Computed values

Sn33.33O66.67 glass, substitutional Ti impurity at the Sn site (TiSn), site-averaged by HSE06 (remark: this method missed its lab check; a learned potential made the glass; only 1 of 6 sites gave a value) -> vertical charge transition level above the VBM, charge 0 to +1 -0.20 eV, vertical trap depth below the conduction band edge for q = 0 → +1 2.62 eV
I4/mcm CuAl2(101) on Fm-3m MgO(100) by r2SCAN+rVV10 -> minimum distance across the interface d_min 1.91 Å, interface dipole 2.39 eV
Rh4Si3As (space group Pm) by r²SCAN -> density ρ 8.31 g/cm^3, ΔE vs. competing phases 22 meV/atom, cohesive energy 5.61 eV per atom, density of states at the Fermi level 0.19 per eV per atom
RaMgAsH (space group P3m1, trigonal) by PBEsol -> static relative permittivity 15
MnNbO4 (space group C2/m, monoclinic) by r2SCAN+U -> effective mass of holes in a direction inclined at 28° to [101] 2.2 m₀, hole eff. mass (b direction) 3.2 m₀
Cs2RbIrO4 (space group I-4m2) by r²SCAN -> E_f -1.4 eV per atom
Cs2SnSbH (space group P21/m, monoclinic) by r2SCAN with spin–orbit coupling -> SOC-induced valence-band spin splitting 0.00 meV, valence-band spin-splitting constant 0.00 eV Å, conduction-band spin splitting 0.00 meV, k-linear conduction-band spin-splitting coefficient 0.00 eV Å
FrCsNaSb (space group P-3m1, trigonal) by PBEsol -> Hill shear modulus 6.87 GPa, Hill-averaged Young's modulus 17.10 GPa, elastic stiffness c11 24.15 GPa, elastic stiffness c12 8.53 GPa, elastic stiffness c13 7.63 GPa
LiSbTeO6 (space group P-31c, trigonal) by r²SCAN -> G 33.5 GPa, modulus of elasticity 87.3 GPa, Poisson ratio 0.30, density ρ 5.32 g/cm^3, K 54.9 GPa, A^U 6.8
cubic HfO2(111)/tetragonal Ca2ZnN2(001) heterojunction by r2SCAN+rVV10 with HSE06 band edges -> valence-band offset (HfO2 minus Ca2ZnN2) -4.60 eV, conduction-band offset (HfO2 minus Ca2ZnN2) -0.769 eV
8H-ZnS (space group P63mc), S on Zn's site, site 2b at 1/3 2/3 0.75 by DD-RSH-CAM -> trap level Et − Ev (-1/-2) 2.73 eV, trap depth Ec − Et (-1/-2) 1.37 eV
huntite-type TbAl3(BO3)4 by r²SCAN -> electron Fröhlich parameter αe 6.03, effective longitudinal optical phonon frequency 68 meV
InAs2Se6 (space group C2/c, monoclinic) by r2SCAN+rVV10 -> intraband plasma frequency 1.06 eV, √⟨v_F²⟩ 4.16 ×10⁵ m/s, ρ0 × λ 201 ×10⁻¹⁶ Ω m², minimum unscreened plasma frequency 0.13 eV, largest intraband plasma frequency 1.80 eV, product of resistivity and electron mean free path along the most favourable axis 70.7 ×10⁻¹⁶ Ω m²
Cs2Sc2Sb2O7 (space group P-3m1, trigonal) by r²SCAN -> E_f -2.4 eV per atom
La2U2Se9 (space group Pmma) by r2SCAN+rVV10 -> mean atoms-in-molecules (AIM) charge on La 1.85 e, mean atoms-in-molecules (AIM) charge on U 1.97 e, mean atoms-in-molecules (AIM) charge on Se -0.85 e
Hf3O (space group R-3c, rhombohedral) by r²SCAN -> electronic density of states at the Fermi level N(EF) 0.25 per eV per atom